Q: What does r²SCAN give for LuZr on top of a-ZrO2 (remark: a learned potential made the glass; this method failed a lab check: effective work function on HfO₂)?
A: The eWF is 3.64 eV.

Task: estimate the r²SCAN result for Y6Ir2O (space group P2_1/c, No. 14).
Answer: saturation magnetic polarisation Js 0.017 T and spin polarization ratio at the Fermi level 2 %

Task: estimate the r²SCAN result for V_O–V_O in bixbyite In2O3 (space group Ia-3, No. 206).
Answer: ε(4+/2+) − Ev 0.72 eV

Task: estimate the r²SCAN result for TiCoNiGa (space group F-43m, No. 216).
Answer: closest Co–Ga contact distance 2.53 Å, closest Ti–Co contact distance 2.53 Å and closest Ti–Ni contact distance 2.53 Å

Task: estimate the r2SCAN+rVV10 result for the 119Sn Mössbauer spectrum of AgBi2SnSe5 (space group Cmc21).
Answer: Sn Mössbauer isomer shift with respect to CaSnO3 or SnO2 2.61 mm/s, quadrupole splitting ΔEQ of Sn -0.02 mm/s, principal component of the electric field gradient at the tin site 0.25 ×10²¹ V/m² and electric field gradient asymmetry η at the tin nucleus 0.65

Task: estimate the r2SCAN+rVV10 result for NbMoSe4 (space group P-6m2).
Answer: mean atoms-in-molecules (AIM) basin volume for Nb 13.5 Å³, mean atoms-in-molecules (AIM) basin volume for Mo 14.2 Å³ and mean atoms-in-molecules (AIM) basin volume for Se 25.4 Å³

Task: estimate the r²SCAN result for Zr3Rh2IrZn3 (space group P-62m, No. 189).
Answer: mass density 9.50 g/cm³

Q: What does r²SCAN give for Ca2Pt6Ge3 (space group P-62m, No. 189)?
A: The number of 5d electrons per platinum atom in filled states is 9.1, the centroid of the occupied Pt 5d PDOS (EF = 0) is -3.40 eV, the number of 4s electrons per germanium atom in filled states is 1.5, the centroid of the occupied Ge 4s PDOS (EF = 0) is -9.49 eV, the number of 4p electrons per germanium atom in filled states is 3.0 and the centroid of the occupied Ge 4p PDOS (EF = 0) is -4.13 eV.